Simulation summary

Task: estimate the r2SCAN+rVV10 result for Cs3PrAc2Se6 (space group C2/m).
Answer: Cs 5p orbital occupancy per atom 6.0, centroid of the occupied Cs 5p PDOS (E_VBM = 0) -7.76 eV, Pr 5d orbital occupancy per atom 1.7, Ac 6d orbital occupancy per atom 1.8, Ac 5f orbital occupancy per atom 0.5 and centroid of the occupied Ac 5f PDOS (E_VBM = 0) -1.91 eV

Task: estimate the r2SCAN+rVV10 result for C5H5F5O2Zn (space group P-1, No. 2).
Answer: O 2p orbital occupancy per atom 4.7, centroid of the occupied O 2p PDOS (E_VBM = 0) -5.07 eV, F 2p orbital occupancy per atom 5.1 and centroid of the occupied F 2p PDOS (E_VBM = 0) -6.58 eV

Q: What does DFT-r2SCAN give for La2Ni6AlSi (space group C2/m, No. 12)?
A: The La 5d orbital occupancy per atom is 2.2, the lanthanum 5d band centre (filled states only, Fermi level at zero) is -2.64 eV, the La 4f orbital occupancy per atom is 0.2, the lanthanum 4f band centre (filled states only, Fermi level at zero) is -1.81 eV, the Ni 3d orbital occupancy per atom is 8.9 and the nickel 3d band centre (filled states only, Fermi level at zero) is -2.03 eV.

Q: What does r2SCAN+U+rVV10 give for KMnSbI6 (space group P312, No. 149)?
A: The K 3p orbital occupancy per atom is 6.0, the centroid of the occupied K 3p PDOS (E_VBM = 0) is -13.03 eV, the Mn 3d orbital occupancy per atom is 5.3, the centroid of the occupied Mn 3d PDOS (E_VBM = 0) is -3.69 eV, the Sb 5s orbital occupancy per atom is 2.0 and the centroid of the occupied Sb 5s PDOS (E_VBM = 0) is -7.91 eV.

Q: What does r2SCAN+rVV10 give for Cs2MoO2S2 (space group C2/c, No. 15)?
A: The Cs 5p orbital occupancy per atom is 6.0, the centroid of the occupied Cs 5p PDOS (E_VBM = 0) is -7.13 eV, the Mo 4d orbital occupancy per atom is 4.1, the centroid of the occupied Mo 4d PDOS (E_VBM = 0) is -3.78 eV, the O 2p orbital occupancy per atom is 4.8 and the centroid of the occupied O 2p PDOS (E_VBM = 0) is -3.09 eV.

Task: estimate the DFT-r2SCAN result for Na5LaW4O16 (space group I41/a).
Answer: La 5d orbital occupancy per atom 1.1, centroid of the occupied La 5d PDOS (E_VBM = 0) -2.70 eV, La 4f orbital occupancy per atom 0.2, centroid of the occupied La 4f PDOS (E_VBM = 0) -1.64 eV, W 5d orbital occupancy per atom 3.2 and centroid of the occupied W 5d PDOS (E_VBM = 0) -3.31 eV

Q: What does DFT-r2SCAN give for Ag4PbP10 (space group R3m, No. 160)?
A: The P 3p orbital occupancy per atom is 3.6 and the centroid of the occupied P 3p PDOS (E_VBM = 0) is -4.24 eV.

Task: estimate the r2SCAN+rVV10 result for C16H15AgClN3 (space group P-1).
Answer: Ag 4d orbital occupancy per atom 9.7, centroid of the occupied Ag 4d PDOS (E_VBM = 0) -2.64 eV, C 2p orbital occupancy per atom 2.9, centroid of the occupied C 2p PDOS (E_VBM = 0) -5.13 eV, N 2p orbital occupancy per atom 2.9 and centroid of the occupied N 2p PDOS (E_VBM = 0) -6.14 eV

Q: What does DFT-r2SCAN give for V5Cr4Mn (space group P4/mmm, No. 123)?
A: The V 3d orbital occupancy per atom is 3.9, the vanadium 3d band centre (filled states only, Fermi level at zero) is -1.61 eV, the Cr 3d orbital occupancy per atom is 5.2, the chromium 3d band centre (filled states only, Fermi level at zero) is -1.60 eV, the Mn 3d orbital occupancy per atom is 5.9 and the manganese 3d band centre (filled states only, Fermi level at zero) is -2.14 eV.

Q: What does DFT-r2SCAN give for K4P2S6·4H2O (space group P21/c)?
A: The K 3p orbital occupancy per atom is 6.0, the centroid of the occupied K 3p PDOS (E_VBM = 0) is -12.68 eV, the H 1s orbital occupancy per atom is 0.4, the centroid of the occupied H 1s PDOS (E_VBM = 0) is -7.74 eV, the P 3p orbital occupancy per atom is 2.2 and the centroid of the occupied P 3p PDOS (E_VBM = 0) is -4.61 eV.

Task: estimate the DFT-r2SCAN result for ordered Mg0.5Hg0.5S (space group Pmc21, No. 26).
Answer: Hg 5d orbital occupancy per atom 10, centroid of the occupied Hg 5d PDOS (E_VBM = 0) -5.92 eV, S 3p orbital occupancy per atom 5.3 and centroid of the occupied S 3p PDOS (E_VBM = 0) -1.96 eV

Q: What does DFT-r2SCAN give for FeZn4 (space group I4/m)?
A: The Fe 3d orbital occupancy per atom is 7.0, the iron 3d band centre (filled states only, Fermi level at zero) is -2.34 eV, the Zn 3d orbital occupancy per atom is 10 and the zinc 3d band centre (filled states only, Fermi level at zero) is -7.73 eV.

Task: estimate the DFT-r2SCAN result for K4BaU3O12 (space group Im-3m, No. 229).
Answer: K 3p orbital occupancy per atom 6.0, centroid of the occupied K 3p PDOS (E_VBM = 0) -12.39 eV, Ba 5p orbital occupancy per atom 5.8, centroid of the occupied Ba 5p PDOS (E_VBM = 0) -10.07 eV, U 6d orbital occupancy per atom 1.7 and centroid of the occupied U 6d PDOS (E_VBM = 0) -3.09 eV

Q: What does DFT-r2SCAN give for HfTi3O8 (space group P-1)?
A: The Hf 5d orbital occupancy per atom is 1.7, the centroid of the occupied Hf 5d PDOS (E_VBM = 0) is -3.61 eV, the Ti 3d orbital occupancy per atom is 1.9, the centroid of the occupied Ti 3d PDOS (E_VBM = 0) is -3.31 eV, the O 2p orbital occupancy per atom is 4.9 and the centroid of the occupied O 2p PDOS (E_VBM = 0) is -2.62 eV.

Task: estimate the DFT-r2SCAN result for BaGa4Sb2O12 (space group I4/m).
Answer: Ba 5p orbital occupancy per atom 5.9, centroid of the occupied Ba 5p PDOS (E_VBM = 0) -10.60 eV, Ga 4s orbital occupancy per atom 0.5, centroid of the occupied Ga 4s PDOS (E_VBM = 0) -5.55 eV, Ga 4p orbital occupancy per atom 0.7 and centroid of the occupied Ga 4p PDOS (E_VBM = 0) -3.43 eV

Q: What does DFT-r2SCAN give for Zr2ON2 (space group P1, No. 1)?
A: The Zr 4d orbital occupancy per atom is 1.9, the centroid of the occupied Zr 4d PDOS (E_VBM = 0) is -3.22 eV, the O 2p orbital occupancy per atom is 4.9, the centroid of the occupied O 2p PDOS (E_VBM = 0) is -4.02 eV, the N 2p orbital occupancy per atom is 4.2 and the centroid of the occupied N 2p PDOS (E_VBM = 0) is -2.12 eV.

Q: What does DFT-r2SCAN give for Ca2Pd3Ga5 (space group Ibam, No. 72)?
A: The Pd 4d orbital occupancy per atom is 9.3, the palladium 4d band centre (filled states only, Fermi level at zero) is -3.56 eV, the Ga 4s orbital occupancy per atom is 1.2, the gallium 4s band centre (filled states only, Fermi level at zero) is -6.40 eV, the Ga 4p orbital occupancy per atom is 2.3 and the gallium 4p band centre (filled states only, Fermi level at zero) is -2.95 eV.

Task: estimate the r2SCAN+rVV10 result for Ba7ZnBi2O2 (space group I4/mmm, No. 139).
Answer: Ba 5p orbital occupancy per atom 5.9, barium 5p band centre (filled states only, Fermi level at zero) -14.54 eV, Zn 3d orbital occupancy per atom 10, zinc 3d band centre (filled states only, Fermi level at zero) -6.98 eV, Bi 6s orbital occupancy per atom 1.8 and bismuth 6s band centre (filled states only, Fermi level at zero) -10.61 eV

Q: What does r2SCAN+rVV10 give for BeSb2 (space group C2/c)?
A: The Sb 5s orbital occupancy per atom is 1.4, the centroid of the occupied Sb 5s PDOS (E_VBM = 0) is -9.77 eV, the Sb 5p orbital occupancy per atom is 3.2 and the centroid of the occupied Sb 5p PDOS (E_VBM = 0) is -3.17 eV.

Q: What does r2SCAN+rVV10 give for BaAsN (space group P-6m2, No. 187)?
A: The N 2p orbital occupancy per atom is 3.2 and the centroid of the occupied N 2p PDOS (E_VBM = 0) is -7.99 eV.

Task: estimate the r2SCAN+rVV10 result for CaPbI4 (space group C2/m).
Answer: Pb 6s orbital occupancy per atom 2.0, centroid of the occupied Pb 6s PDOS (E_VBM = 0) -6.86 eV, Pb 6p orbital occupancy per atom 1.6, I 5p orbital occupancy per atom 5.5 and centroid of the occupied I 5p PDOS (E_VBM = 0) -1.58 eV

Task: estimate the DFT-r2SCAN result for Y4ZrP5 (space group I4/mmm, No. 139).
Answer: Y 4d orbital occupancy per atom 2.0, Zr 4d orbital occupancy per atom 2.8, P 3p orbital occupancy per atom 4.0 and phosphorus 3p band centre (filled states only, Fermi level at zero) -2.91 eV

Task: estimate the DFT-r2SCAN result for ScZrFeCo (space group P4mm).
Answer: Co 3d orbital occupancy per atom 7.8 and cobalt 3d band centre (filled states only, Fermi level at zero) -2.07 eV

Q: What does DFT-r2SCAN give for CaIrSiN (space group P4/nmm, No. 129)?
A: The Ir 5d orbital occupancy per atom is 8.2, the iridium 5d band centre (filled states only, Fermi level at zero) is -3.61 eV, the Si 3p orbital occupancy per atom is 2.4, the silicon 3p band centre (filled states only, Fermi level at zero) is -5.05 eV, the N 2p orbital occupancy per atom is 4.6 and the nitrogen 2p band centre (filled states only, Fermi level at zero) is -3.10 eV.